First-principles data

Within r2SCAN+rVV10, Rb₄Pu₃HfSe₈ (rubidium plutonium hafnium selenide) (R3̄m, rhombohedral) is found to have a magnetic moment per atom of 1.0 μ_B/atom.